Calculated properties

At the r2SCAN+rVV10 level, the potassium uranium plutonium telluride K<sub>2</sub>UPuTe<sub>4</sub> (space group No. 10) shows a degree of spin polarization of the current of 100 %. At the r2SCAN+U+rVV10 level, the potassium lithium manganese chloride K<sub>2</sub>LiMnCl<sub>6</sub> (space group No. 164) shows a degree of spin polarization of the current of 100 %. According to r2SCAN+U, RuNiSr4O8 (space group No. 65) has a degree of spin polarization of the current of 100 %.